GGA-PBEsol gives Cu4MnSe4 (I-42m) a cell volume (18 atoms) of 334.7 Å³.
GGA-PBE gives BaH2 (Pnma) a cell volume (Z = 4) of 221.8 Å³.
GGA-PBEsol gives rhombohedral Cu6Al (R-3m) a cell volume (hexagonal axes, Z = 3) of 248.8 Å³ and a volume per atom of 11.85 Å³.
r²SCAN gives triclinic MoFe11C4 (P1) a cell volume (Z = 1) of 160.6 Å³.
DFT-LDA gives bcc nickel a cell volume (2 atoms) of 20.32 Å³.
r2SCAN+rVV10 predicts that PbFCl-type barium hydride chloride has a cell volume (6 atoms) of 137.2 Å³ and a volume per atom of 22.86 Å³.
r2SCAN+rVV10 gives cubic CsAuSiTe3 (P213) a cell volume (72 atoms) of 2576 Å³.
r2SCAN+rVV10 gives rhombohedral ordered Cs0.5Rb0.5BrI2 (R-3m) a cell volume (hexagonal axes) of 1009 Å³ and a number of atoms in the cell of 24.
PET-OMat-S (machine-learned potential) gives trigonal AuCuSn2 (P-3m1) a cell volume (Z = 1) of 86.46 Å³.
GGA-PBE predicts that tetragonal KAg2Si2 (I4/mmm) has a cell volume (10 atoms) of 212.8 Å³.
GGA-PBEsol predicts that rhombohedral Cs2K2BeBi2 (R-3m) has a cell volume (hexagonal axes, Z = 3) of 973.5 Å³.
GGA-PBEsol gives cubic YOs2 (Fd-3m) a cell volume of 421.9 Å³, a number of atoms in the cell of 24 and a volume per atom of 17.58 Å³.
GGA-PBE gives tetragonal GeBiSbSe4 (I-4m2) a cell volume of 391.4 Å³ and a number of formula units Z of 2.
HISS gives tetragonal WCu2Ni (I4/mmm) a cell volume (Z = 2) of 97.07 Å³ and a volume per atom of 12.13 Å³.
PET-MAD-S 1.6 (machine-learned potential) gives triclinic In2SnS5 (P1) a cell volume of 237.2 Å³ and a number of formula units Z of 1.
r²SCAN gives orthorhombic CdAg3 (Pnma) a cell volume (Z = 4) of 288.1 Å³ and a volume per atom of 18.01 Å³.
HSE predicts that monoclinic ScS2 (C2/m) has a cell volume (12 atoms) of 234.5 Å³ and a volume per atom of 19.54 Å³.
HSE gives Zr2NiGe (P21/m) a cell volume of 142.3 Å³, a number of atoms in the cell of 8 and a volume per atom of 17.79 Å³.
GGA-PBEsol gives orthorhombic YNiGe2 (Cmcm) a cell volume (16 atoms) of 276.0 Å³.
r²SCAN predicts that orthorhombic Ca2ZnP2 (Cmc21) has a cell volume (Z = 4) of 439.4 Å³.
mBEEF gives cubic YAlF6 (Fm-3m) a cell volume (Z = 4) of 502.4 Å³.
PBE+U gives orthorhombic Cd3V2O7 (Cmc21) a cell volume (Z = 4) of 571.2 Å³.
r²SCAN predicts that cubic ordered Hg0.75Zn0.25S (P-43m) has a cell volume (8 atoms) of 193.8 Å³ and a volume per atom of 24.23 Å³.
r²SCAN predicts that monoclinic Sc5In2N7 (C2/m) has a cell volume (Z = 2) of 331.0 Å³.
GGA-PBEsol gives tetragonal zinc hydride (ZnH2) (P42/mnm) a cell volume (Z = 2) of 50.22 Å³.
MACE-MPA-0+D3(BJ) (machine-learned potential) predicts that Zn3InGaO6 (R3m) has a cell volume (hexagonal axes, Z = 3) of 410.4 Å³ and a volume per atom of 12.44 Å³.
AM05 predicts that rhombohedral CdB2GeO6 (R-3) has a cell volume (hexagonal axes, Z = 3) of 294.8 Å³ and a volume per atom of 9.825 Å³.
r²SCAN gives tetragonal ZrFe4Al8 (I4/mmm) a cell volume (Z = 2) of 366.6 Å³.
HSE predicts that palmierite-type Ba3Nb2O8 (R-3m) has a cell volume (hexagonal axes, Z = 3) of 682.5 Å³.
PET-OMat-S (machine-learned potential) gives orthorhombic PbZnSeTe (Fmmm) a cell volume (32 atoms) of 952.2 Å³.
GGA-PBE predicts that KBiHf2O6 (Fm-3m) has a cell volume (40 atoms) of 570.1 Å³ and a volume per atom of 14.25 Å³.
r²SCAN predicts that cubic TaFe3 (Fm-3m) has a cell volume (Z = 4) of 206.9 Å³ and a volume per atom of 12.93 Å³.